First-principles data

compound & method & areal energy density of the interface [J m-2] \\
\hline
AlGaN$_2$ (0001) covered by Ni$_3$B & r2SCAN meta-GGA & 2.11 \\